Within HSE06, trigonal Li2 P2 Rb1 Sc1 (#164) is found to have a unit-cell volume (6 atoms) of 124.2 Å³.

Within r²SCAN+rVV10, In$_4$Se$_3$S$_2$ (C2/m, #12) is found to have a unit cell volume (Z = 4) of 923.8 Å³ and a volume per atom of 25.66 Å³.

Within SevenNet-0 (machine-learned potential), K$_2$TiRuO$_6$ (Fm-3m, #225) is found to have a conventional cell volume of 487.6 Å³, a number of formula units Z of 4 and a volume per atom of 12.19 Å³.

Within r²SCAN, EuPd$_2$P$_2$ (I4/mmm, #139) is found to have a unit cell volume (10 atoms) of 171.1 Å³ and a volume per atom of 17.11 Å³.

Within HSE12s, Ti$_3$Cu (Fm-3m, #225) (remark: doubtful: the cells may be in different spin or electronic states, so their differences needn't come from the stated change) is found to have a volume of the unit cell (Z = 4) of 261.1 Å³.

Within r²SCANh, KNaLu2O4 (R-3m) is found to have a unit cell volume (hexagonal axes) of 337.9 Å³ and a number of formula units Z of 3.

Within r²SCAN, ZnAlAsS (R3m, #160) is found to have a cell volume (hexagonal axes, 12 atoms) of 255.4 Å³.

ScCuSi (Pnma) was studied in PBE, where its unit-cell volume equals 189.1 Å³ and its number of atoms in the cell equals 12.

Within vdW-DF-cx+U, zirconium oxide (ZrO$_2$) (Fm-3m, #225) is found to have a cell volume of 131.0 Å³ and a number of atoms in the cell of 12.

Al$_2$Ge (Immm, #71) was studied in r²SCAN, where its unit cell volume (Z = 2) equals 100.0 Å³ and its volume per atom equals 16.67 Å³.

Bi$_3$ScS$_6$ (P2$_1$/m, #11) was studied in HSE06, where its unit cell volume equals 505.2 Å³, its number of atoms in the cell equals 20 and its volume per atom equals 25.26 Å³.

CsYS$_2$ (P6$_3$/mmc, #194) was studied in r²SCAN+rVV10, where its cell volume (8 atoms) equals 228.7 Å³ and its volume per atom equals 28.59 Å³.